Compound & Space group & System & Method & Remark & Result \\
\hline
tetragonal Ba$_{4}$AsTe$_{2}$Br & I4/mmm, no. 139 & same cell size and shape as Ba$_{4}$SbTe$_{2}$Br & DFT-HSE06 & - & bulk elastic modulus 24 GPa \\
tetragonal Ni$_{6}$AgAuZn$_{4}$ & I4/mmm, no. 139 & - & DFT-r2SCAN & - & ΔE$_{f}$ -0.1 eV per atom \\
HgCd3Te4 & P-43m & holes & HSE06+SOC & - & thermoelectric power (TEP) at 600 K with doping of 1e+18 per cubic centimetre 547 μV/K; thermoelectric power (TEP) at 600 K with doping of 1e+19 per cubic centimetre 350 μV/K; thermoelectric power (TEP) at 600 K with doping of 1e+20 per cubic centimetre 168 μV/K; thermoelectric power (TEP) at 600 K with doping of 1e+21 per cubic centimetre 57 μV/K \\
triclinic Ca$_{9}$Zn(AsO$_{4}$)$_{6}$(O$_{2}$) & P1, no. 1 & - & r2SCAN+rVV10 & - & V/N 13 Å3/atom \\
La3Mn2Sn7 & Cmmm & - & DFT-r2SCAN & - & 5d-projected local density of states at the Fermi level per eV per lanthanum atom 0.42; 4f-projected local density of states at the Fermi level per eV per lanthanum atom 0.12; 3d-projected local density of states at the Fermi level per eV per manganese atom 0.54; 5s-projected local density of states at the Fermi level per eV per tin atom 0.046; 5p-projected local density of states at the Fermi level per eV per tin atom 0.27 \\
trigonal Ni$_{2}$PtSb$_{6}$ & P$\bar{3}$1m, no. 162 & - & DFT-r2SCAN & - & magnitude of e²qQ/h at the Sb site 180 MHz; highest Sb NQR frequency 51.3 MHz \\
tetragonal MnRh$_{5}$Ir$_{2}$ & I4/mmm, no. 139 & - & DFT-r2SCAN & - & Mn-projected spin moment magnitude from a calculation with spin-orbit coupling 3.75 μB; Ir-projected spin moment magnitude from a calculation with spin-orbit coupling 0.19 μB; total spin magnetization with SOC 3.08 μB per formula unit \\
LaMg4Ga2 & Cmmm & - & DFT-r2SCAN & - & CIE L* 83; CIE 1976 a* coordinate 3; colour coordinate b* -2; CIELAB chroma C* 4 \\
Fm$\bar{3}$m MgS (100) covered by I4/m Nb$_{5}$Se$_{4}$ (100) & - & - & r2SCAN+rVV10 & - & closest atomic contact across the interface 3.09 angstrom; potential step due to the interface dipole -0.202 eV \\
tetragonal MgVO$_{2}$ & I4$_{1}$/amd, no. 141 & - & Boltzmann equation in r2SCAN+U & - & κ$_{C}$/(κ$_{P}$ + κ$_{C}$) at room temperature (r2SCAN+U phonon BTE) 1.04 %; mean phonon Γ/ω at room temperature (r2SCAN+U BTE) 0.75 % \\
orthorhombic LiSrAs & Pnma, no. 62 & valence-band holes & HSE06+SOC & - & thermoelectric power (TEP) at 900 K with doping of 1e+18 per cubic centimetre 596 μV/K; thermoelectric power (TEP) at 900 K with doping of 1e+19 per cubic centimetre 400 μV/K; thermoelectric power (TEP) at 900 K with doping of 1e+20 per cubic centimetre 218 μV/K; thermoelectric power (TEP) at 900 K with doping of 1e+21 per cubic centimetre 91 μV/K \\
monoclinic FrMnTe$_{2}$ & C2/c, no. 15 & - & r2SCAN+rVV10 & - & manganese site moment 3.98 μB; tellurium site moment -0.10 μB \\
monoclinic RbAuCl$_{4}$ & C2/c, no. 15 & valence-band holes & HSE06+SOC & The holes are so heavy that they may hop rather than move in bands, which the calculation assumes & thermoelectric power (TEP) at 900 K with doping of 1e+18 per cubic centimetre 839 μV/K; thermoelectric power (TEP) at 900 K with doping of 1e+19 per cubic centimetre 641 μV/K; thermoelectric power (TEP) at 900 K with doping of 1e+20 per cubic centimetre 442 μV/K; thermoelectric power (TEP) at 900 K with doping of 1e+21 per cubic centimetre 243 μV/K \\
Sr3LaAl3TaO12 & Amm2 & - & DFT-r2SCAN & has imaginary modes; may be too low, without LO-TO splitting & phonon cutoff frequency 982 1/cm \\
trigonal BaGa$_{2}$H$_{2}$ & P$\bar{3}$m1, no. 164 & - & DFT-r2SCAN & - & 5d-projected local density of states at the Fermi level per eV per barium atom 0.082; 4s-projected local density of states at the Fermi level per eV per gallium atom 0.001; 4p-projected local density of states at the Fermi level per eV per gallium atom 0.049; 1s-projected local density of states at the Fermi level per eV per hydrogen atom 0.002 \\
tetragonal HfZr$_{2}$Ga$_{9}$ & P4/mmm, no. 123 & - & DFT-r2SCAN & - & real part of the relative permittivity at 633 nm -7.7; imaginary part of the relative permittivity at 633 nm 16 \\
Mo2TiS3Se3 & R3 & - & rVV10 & without LO-TO splitting & highest phonon wavenumber at q = 0 (without LO–TO splitting) 372 1/cm \\
trigonal KLaSrF$_{6}$ & P3, no. 143 & - & DFT-r2SCAN & doubtful & lowest ω$_{opt}$(Γ) (< 0 if imaginary) 33.34 1/cm; mean electronic dielectric constant ε$_{∞}$ 2.358; zero-frequency electronic refractive index (directional average) 1.536; double refraction (n$_{e}$ − n$_{o}$) 0.021 \\
Chevrel-phase BaMo$_{6}$S$_{8}$ & - & Sn in dilute solid solution & DFT-r2SCAN & it replaces Ba; with a chemical potential of -4.17 eV for the replaced atom & solution energy relative to the elemental solute 0.68 eV \\
monoclinic Ti$_{4}$S$_{3}$O$_{3}$ & C2, no. 5 & - & SevenNet-l3i5 (machine-learned potential) & - & maximum zone-centre vibrational frequency of the computational cell 479.0 1/cm \\
hexagonal Zr$_{4}$BeB$_{7}$ & P$\bar{6}$m2, no. 187 & - & DFT-r2SCAN & - & ΔE$_{f}$ -1.0 eV per atom \\
Ba3Cu2O4F2 & I4/mmm & at 300 K & DFT-r2SCAN & - & frequency below which phonons contribute 50% of κ$_{L}$ in 100 nm grains 92 1/cm; frequency below which phonons contribute 90% of κ$_{L}$ in 100 nm grains 309 1/cm \\
MgHgS2 & I-42d & - & DFT-r2SCAN & - & rms displacement of Mg along c at 298 K 0.119 angstrom; rms thermal displacement of Mg atoms normal to the c axis at 298 K 0.122 angstrom; rms displacement of Hg along c at 298 K 0.163 angstrom; rms thermal displacement of Hg atoms normal to the c axis at 298 K 0.163 angstrom; rms displacement of S along c at 298 K 0.118 angstrom; rms thermal displacement of S atoms normal to the c axis at 298 K 0.118 angstrom \\
BiZn2VO6 & P-1 & - & DFT-r2SCAN & - & one-dimensional r.m.s. amplitude of vibration of bismuth atoms at 0 K 0.032 angstrom; one-dimensional r.m.s. amplitude of vibration of zinc atoms at 0 K 0.045 angstrom; one-dimensional r.m.s. amplitude of vibration of vanadium atoms at 0 K 0.039 angstrom; one-dimensional r.m.s. amplitude of vibration of oxygen atoms at 0 K 0.061 angstrom \\